First-principles data

DFT (r2SCAN) gives ScSn₂ in contact with InGaAs₂ (001) an interfacial energy of 0.06 J m⁻².